Calculated properties

Q: What does r²SCAN give for Y2Ni3AuSi4 in P-4m2?
A: The interband ε2 (0.5 eV) is 33, the interband ε2 (0.75 eV) is 27, the interband ε2 (1 eV) is 22, the interband ε2 (1.25 eV) is 21, the interband ε2 (1.5 eV) is 19 and the interband ε2 (2 eV) is 12.

Q: What does r²SCAN give for Sn6MgCa in P4/mmm?
A: The interband ε2 (3 eV) is 8.7 and the interband ε2 (5 eV) is 3.2.

Task: estimate the r²SCAN result for Y2ZrPd5Al2 in P4/mbm.
Answer: interband ε2 (0.5 eV) 94, interband ε2 (0.75 eV) 35, interband ε2 (1 eV) 27, interband ε2 (1.25 eV) 20, interband ε2 (1.5 eV) 13 and interband ε2 (2 eV) 10

Task: estimate the r²SCAN result for Sc3La in P-6m2.
Answer: interband ε2 (0.5 eV) 72, interband ε2 (0.75 eV) 64, interband ε2 (1 eV) 39, interband ε2 (1.25 eV) 31, interband ε2 (1.5 eV) 31 and interband ε2 (2 eV) 20